At the r2SCAN level, orthorhombic Fe₂Rh₂Pt₅ (space group Fmmm, orthorhombic) shows an average Bader volume per Fe atom of 9.6 Å³, an average Bader volume per Rh atom of 14.2 Å³ and an average Bader volume per Pt atom of 16.5 Å³.
At the r2SCAN level, TiTaWIr (space group F-43m) shows an average Bader volume per Ti atom of 9.1 Å³, an average Bader volume per Ta atom of 13.4 Å³, an average Bader volume per W atom of 18.8 Å³ and an average Bader volume per Ir atom of 21.8 Å³.
According to r2SCAN, FeCoRh2 (space group I-4m2) has an average Bader volume per Fe atom of 10.4 Å³, an average Bader volume per Co atom of 10.9 Å³ and an average Bader volume per Rh atom of 15.4 Å³.
According to r2SCAN, monoclinic Pb₂ScNbO₆ (space group P2₁/c, monoclinic) has an average Bader volume per Pb atom of 19.6 Å³, an average Bader volume per Sc atom of 8.2 Å³, an average Bader volume per Nb atom of 8.8 Å³ and an average Bader volume per O atom of 12.9 Å³.
At the r2SCAN level, monoclinic CaWN₃ (space group C2/m, monoclinic) shows an average Bader volume per Ca atom of 13.0 Å³, an average Bader volume per W atom of 11.3 Å³ and an average Bader volume per N atom of 15.1 Å³.
According to r2SCAN, orthorhombic Sc₈FeSn₂ (space group Immm, orthorhombic) has an average Bader volume per Sc atom of 15.1 Å³, an average Bader volume per Fe atom of 36.6 Å³ and an average Bader volume per Sn atom of 42.1 Å³.
According to r2SCAN, Mo12NiAl3 (space group Pmmm) has an average Bader volume per Mo atom of 16.7 Å³, an average Bader volume per Ni atom of 13.0 Å³ and an average Bader volume per Al atom of 8.4 Å³.
According to r2SCAN, monoclinic AgBi₂PuO₈ (space group C2/m, monoclinic) has an average Bader volume per Ag atom of 16.2 Å³, an average Bader volume per Bi atom of 18.2 Å³, an average Bader volume per Pu atom of 13.5 Å³ and an average Bader volume per O atom of 14.8 Å³.
According to r2SCAN, MgAlB4 (space group Immm) has an average Bader volume per Mg atom of 4.6 Å³, an average Bader volume per Al atom of 4.7 Å³ and an average Bader volume per B atom of 11.0 Å³.
At the r2SCAN+U level, Sr2Co(OH)6 (space group P21/c) shows an average Bader volume per Sr atom of 16.2 Å³, an average Bader volume per Co atom of 9.5 Å³, an average Bader volume per O atom of 14.7 Å³ and an average Bader volume per H atom of 2.1 Å³.
At the r2SCAN level, orthorhombic Ca₅LaAg₆ (space group Cmmm, orthorhombic) shows an average Bader volume per Ca atom of 15.2 Å³, an average Bader volume per La atom of 24.7 Å³ and an average Bader volume per Ag atom of 34.2 Å³.
According to r2SCAN, monoclinic LaCu₂Sn₂ (space group P2₁/m, monoclinic) has an average Bader volume per La atom of 23.5 Å³, an average Bader volume per Cu atom of 16.9 Å³ and an average Bader volume per Sn atom of 25.0 Å³.
At the r2SCAN level, Au2Al (space group Cmc21) shows an average Bader volume per Au atom of 21.9 Å³ and an average Bader volume per Al atom of 6.5 Å³.
At the r2SCAN level, rhombohedral BaRh₂Cu (space group R-3m, rhombohedral) shows an average Bader volume per Ba atom of 28.9 Å³, an average Bader volume per Rh atom of 22.2 Å³ and an average Bader volume per Cu atom of 17.6 Å³.
At the r2SCAN+rVV10 level, tetragonal RbNa₂VS₄ (space group I-42m, tetragonal) shows an average Bader volume per Rb atom of 27.9 Å³, an average Bader volume per Na atom of 10.6 Å³, an average Bader volume per V atom of 9.7 Å³ and an average Bader volume per S atom of 37.6 Å³.
At the r2SCAN level, Mg12RuIn6 (space group R-3) shows an average Bader volume per Mg atom of 9.7 Å³, an average Bader volume per Ru atom of 38.7 Å³ and an average Bader volume per In atom of 43.1 Å³.